{"formula": "SnGe2SiO8", "sg": "C2/m", "xc": "rigid-ion Morse (force field)", "unit cell volume [Å³]": 233.5, "number of formula units Z": 2}
{"formula": "RbLaCdTe3", "sg": "Cmcm", "xc": "r2SCAN+rVV10", "unit cell volume (24 atoms) [Å³]": 898.3}
{"formula": "MgIrIn4", "sg": "I4/mcm, tetragonal", "xc": "r2SCAN meta-GGA", "unit cell volume [Å³]": 519.8, "number of atoms in the cell": 24, "volume per atom [Å³]": 21.66}
{"formula": "Sc2CoIn", "sg": "Cmmm, orthorhombic", "xc": "GGA-PBEsol", "unit cell volume [Å³]": 145.8, "number of formula units Z": 2}